Compound  Space group  Method  B0 [GPa]
Mg2ZrRh3  P-3m1  r2SCAN  148
Pb3CdSe4  R-3m  PET-OMAD-S (machine-learned potential)  53